At the r²SCAN+rVV10 level, cubic V3Sb (110) on top of hexagonal chromium aluminum carbide (0001) shows a work of separation of 5.26 J/m², a shortest distance across of 2.12 Å and a contact potential of -0.88 eV.

According to r²SCAN+rVV10, P63/mmc Co(0001) on Fm-3m TaC(100) has a work of separation of 3.20 J/m², a shortest distance across of 2.12 Å and a contact potential of 1.35 eV.

According to r²SCAN+rVV10, rutile ruthenium dioxide (100) on top of orthorhombic CaAg (010), lattice match 2 has a work of separation of 2.64 J/m², a shortest distance across of 2.20 Å and a contact potential of 3.05 eV.

According to r²SCAN+rVV10, cubic lithium telluride (111) on top of rhombohedral alumina (01-12), lattice match 2 has a work of separation of 0.704 J/m², a shortest distance across of 1.89 Å and an interface dipole of -0.205 eV.

According to r²SCAN+rVV10, P42/mnm MgF2(110) on P42/mnm SnO2(100) has a work of separation of 0.767 J/m², a shortest distance across of 1.96 Å and an interface dipole of -0.0607 eV.

At the r²SCAN+rVV10 level, Sb(0001) on LaGaO3(120) (orthorhombic perovskite structure) (remark: this method failed a lab check: a work of adhesion's change between two substrates) shows a work of separation of 0.41 J/m² and a work of adhesion (at most twice the metal's surface energy) of 0.41 J/m².

According to r²SCAN+rVV10, tetragonal barium orthoplumbate (001) on top of monoclinic neodymium diselenide (100) has a work of separation of 0.82 J/m², a shortest distance across of 2.20 Å and an interface dipole of -3.64 eV.

According to r²SCAN+rVV10, rhombohedral La4Ti3O12 (0001) on top of hexagonal molybdenum ditelluride (0001) has a work of separation of 0.416 J/m², a shortest distance across of 3.42 Å and an interface dipole of -0.300 eV.